Computed values

According to AM05, fcc Pd has a cell volume V (4 atoms) of 58.22 Å³ and a volume per atom of 14.56 Å³.

According to DFT-LDA, hexagonal BaF2 (P6_3/mmc, hexagonal) has a unit cell volume (Z = 2) of 93.45 Å³.

According to DFT (PBEsol), RuO2 (Pa-3) has a cell volume of 111.8 Å³, a number of atoms in the cell of 12 and a volume per atom of 9.313 Å³.

According to r²SCAN+rVV10, hexagonal SnZnSe2 (P-6m2, hexagonal) has a unit cell volume (Z = 2) of 243.0 Å³.

At the r²SCAN+U level, Mg2FeSnO6 (R3) shows a unit cell volume (hexagonal axes, 60 atoms) of 637.8 Å³.

According to mBEEF, BaHfN2 (I-42d) has a cell volume (Z = 4) of 304.6 Å³.

At the r2SCAN meta-GGA level, orthorhombic Ti4In3B2 (Cmmm, orthorhombic) shows a volume of the conventional unit cell (Z = 2) of 281.7 Å³.

According to r2SCAN meta-GGA, cubic InP (F-43m, cubic) has a conventional cell volume (8 atoms) of 205.9 Å³ and a volume per atom of 25.73 Å³.

According to HSEsol, rhombohedral Ta2PtCu3 (R-3m, rhombohedral) has a unit cell volume (hexagonal axes) of 250.2 Å³ and a number of formula units Z of 3.

At the OFR2 level, monoclinic Ba2BiNbO6 (C2/m, monoclinic) shows a unit cell volume (20 atoms) of 310.4 Å³.

At the DFT (PBE) level, tetragonal LuNi2B2C (I4/mmm, tetragonal) shows a unit-cell volume of 127.2 Å³ and a number of formula units Z of 2.

According to r2SCAN meta-GGA, trigonal InScAlN3 (P3m1, trigonal) has a volume of the unit cell (6 atoms) of 64.83 Å³.

According to HSEsol, monoclinic La2Zn2SbAsO2 (P2/m, monoclinic) has a cell volume of 322.9 Å³ and a number of atoms in the cell of 16.

At the DFT (PBEsol) level, tetragonal Gd2CuO4 (I4/mmm, tetragonal) shows a cell volume of 175.4 Å³ and a number of formula units Z of 2.

At the r²SCAN+rVV10 level, Rb3Ce2MgSe6 (C2/m) shows a cell volume V of 734.4 Å³ and a number of atoms in the cell of 24.

According to HSE06 hybrid DFT, monoclinic Mg2Si2PSb3 (C2, monoclinic) has a unit cell volume of 438.3 Å³ and a number of formula units Z of 2.

At the MACE-MPA-0 (machine-learned potential) level, tetragonal ordered Ge0.25Si0.75 (P-4m2, tetragonal) shows a unit-cell volume of 84.27 Å³ and a number of atoms in the cell of 4.

At the r²SCAN+rVV10 level, triclinic C14H8Cl4N2OS (P-1, triclinic) shows a cell volume V (Z = 2) of 748.2 Å³ and a volume per atom of 12.47 Å³.

According to r2SCAN meta-GGA, purple plague (AuAl2) (Fm-3m) has a cell volume (Z = 4) of 216.6 Å³.

At the r2SCAN meta-GGA level, tetragonal Ba2MgSi2O7 shows a volume of the conventional unit cell (Z = 2) of 366.0 Å³.

At the r2SCAN meta-GGA level, hexagonal FeIr3 (P6_3/mmc, hexagonal) shows a volume of the unit cell (8 atoms) of 110.1 Å³.

According to DFT (PBEsol), SrZnSbF (P4/nmm) has a volume of the unit cell of 170.2 Å³ and a number of atoms in the cell of 8.

At the r2SCAN meta-GGA level, cubic KRbInLiCl6 (F-43m, cubic) shows a conventional cell volume (Z = 4) of 1033 Å³.

At the r2SCAN meta-GGA level, CaWO3 (Pm-3m) shows a volume of the unit cell of 61.62 Å³ and a number of atoms in the cell of 5.

At the r²SCAN+rVV10 level, monoclinic MgAlO(PO4) (P2_1/c, monoclinic) shows a unit cell volume of 392.6 Å³, a number of formula units Z of 4 and a volume per atom of 12.27 Å³.

At the vdW-DF3-opt2 level, trigonal HfNi2P2 (P-3m1, trigonal) shows a cell volume (Z = 1) of 70.48 Å³.

According to r2SCAN meta-GGA, tetragonal NaBiSn2O6 (P4mm, tetragonal) has a cell volume V of 135.0 Å³ and a number of atoms in the cell of 10.

According to optB88-vdW, SnTiSSe3 (P3m1) has a volume of the unit cell (6 atoms) of 145.3 Å³.

At the r2SCAN meta-GGA level, trigonal CdS (P3m1, trigonal) shows a unit-cell volume of 406.2 Å³ and a number of atoms in the cell of 16.

At the PET-OMat-S (machine-learned potential) level, orthorhombic Co3PdPt2 (Amm2, orthorhombic) shows a unit-cell volume of 160.9 Å³ and a number of formula units Z of 2.

At the r²SCAN+rVV10 level, monoclinic Ag2CdSiTe3Se (Cm, monoclinic) shows a unit cell volume of 470.7 Å³, a number of atoms in the cell of 16 and a volume per atom of 29.42 Å³.

At the DFT (PBEsol) level, monoclinic MnFe2S4 (C2/m, monoclinic) (remark: doubtful) shows a cell volume V of 178.9 Å³, a number of atoms in the cell of 14 and a volume per atom of 12.78 Å³.